ZrWS4 [P2/m, #10] by GFN1-xTB (tight binding) (remark: doubtful: it relaxed to a cell whose proportions differ from the given one's by over 8%) → cell volume (Z = 1) 114.0 Å³, volume per atom 19.00 Å³
InSb4Te7 [P-3m1] by r2SCAN → cell volume (Z = 1) 400.6 Å³
Na2Sn2S3 [Cm] by r2SCAN+rVV10 → unit cell volume (Z = 4) 708.1 Å³
CuNiMnS4 [Imma, #74] by r2SCAN → volume of the conventional unit cell 451.9 Å³, number of atoms in the cell 28, volume per atom 16.14 Å³
Th2CdTe [Fm-3m, #225] by PBEsol → unit cell volume (16 atoms) 438.9 Å³
Hg2Sn4Se5Te [P3m1] by MACE-MPA-0 (machine-learned potential) → unit cell volume 326.1 Å³, number of formula units Z 1
Ti2CN [P-3m1, #164] by GFN1-xTB (tight binding) → volume of the unit cell 38.56 Å³, number of atoms in the cell 4
BaSrNi4 [Immm, #71] by r2SCAN → cell volume 248.2 Å³, number of atoms in the cell 12, volume per atom 20.68 Å³
Ba6ZnHg2In3 [Immm, #71] by MACE-MPA-0 (machine-learned potential) → volume of the unit cell (Z = 2) 904.3 Å³, volume per atom 37.68 Å³
MnCN2 (manganese carbodiimide) [P-6m2, #187] by PBEsol → cell volume V (8 atoms) 87.64 Å³
ScV2Ru5B2 [Cmmm] by r2SCAN → volume of the conventional unit cell (40 atoms) 501.2 Å³
Pu2Pt2In [P4/mbm, #127] by HSE06 (remark: not the ground state) → unit cell volume (Z = 2) 231.7 Å³
TiCrB4 [Pbam, #55] by r2SCAN → unit cell volume (24 atoms) 201.6 Å³
bertrandite (Be4Si2O7(OH)2) by BLYP → volume of the conventional unit cell (Z = 4) 643.3 Å³
Co4Al2SiGe3 [Cm, #8] by r2SCAN → volume of the unit cell 257.4 Å³, number of formula units Z 2
BaSb2 [P6/mmm] by TPSS → unit cell volume (3 atoms) 108.2 Å³
Sc2CF2 [P-3m1] by r2SCAN+rVV10 → volume of the unit cell 60.75 Å³, number of formula units Z 1
TlNbO3 [R3m] by r2SCAN+rVV10 → volume of the unit cell (hexagonal axes) 204.5 Å³, number of atoms in the cell 15
Sc2CS [P6_3/mmc, #194] by r2SCAN → cell volume 122.8 Å³, number of formula units Z 2
PrCrTeO6 [P-31c, #163] by r2SCAN+rVV10 → cell volume V 235.6 Å³, number of formula units Z 2, volume per atom 13.09 Å³
CoNi3Al4 [Pmmm] by r2SCAN → cell volume (Z = 1) 92.81 Å³
Ba2La2Se5 [Cmce] by r2SCAN+rVV10 → cell volume V (Z = 4) 1086 Å³
Y6Pt2C [P2_1/c, #14] by HSE06 → cell volume 445.3 Å³, number of atoms in the cell 18
DySI [Pmmn, #59] by rVV10 (remark: not the ground state) → cell volume (6 atoms) 203.8 Å³
BaLaMgRuO6 [I-4, #82] by r2SCAN → volume of the conventional unit cell 253.2 Å³, number of atoms in the cell 20
W4Mo4C3 [P2/m] by r2SCAN → unit cell volume 144.2 Å³, number of atoms in the cell 11, volume per atom 13.11 Å³
LaHg3 [P63/mmc] by r2SCAN → cell volume (8 atoms) 207.7 Å³, volume per atom 25.96 Å³
Ti2PtPd [P4/mmm, #123] by MACE-MPA-0 (machine-learned potential) → volume of the conventional unit cell 62.53 Å³, number of atoms in the cell 4
TaHf2NbC4 [Pmmm, #47] by PET-OMat-S (machine-learned potential) → unit cell volume 102.0 Å³, number of formula units Z 1
TaAu3 [I4/mmm, #139] by PET-OMAD-S (machine-learned potential) → unit cell volume 134.8 Å³, number of atoms in the cell 8, volume per atom 16.85 Å³
Hg8SSeTe6 [Pmm2, #25] by Stillinger-Weber (force field) → volume of the unit cell (16 atoms) 508.0 Å³
cementite (iron carbide) by PBEsol → cell volume V 144.5 Å³, number of formula units Z 4